According to r²SCAN+rVV10, chalcopyrite InGaP2 in I-42d has a volume of the conventional unit cell of 361.8 Å³ and a number of formula units Z of 4.

At the PBE+D4 level, Bi5SbTe5Se in P3m1 shows a unit cell volume (12 atoms) of 388.8 Å³ and a volume per atom of 32.40 Å³.